Simulation summary

1. rhombohedral Ga4PAs2Sb [R3m, rhombohedral]: PET-OMAD-S (machine-learned potential) lowest zone-center optical phonon frequency (negative if imaginary) 41.71 cm^-1, orientation-averaged linear thermal expansion coefficient αL(300 K) 6.313 ×10⁻⁶ K⁻¹, in-plane (⊥ c) coefficient of linear thermal expansion at 300 K 7.039 ×10⁻⁶ K⁻¹, αc at 300 K 4.861 ×10⁻⁶ K⁻¹, thermodynamic Grüneisen parameter γth at 300 K 0.715, isobaric heat capacity at 300 K 186.32 J/(mol K)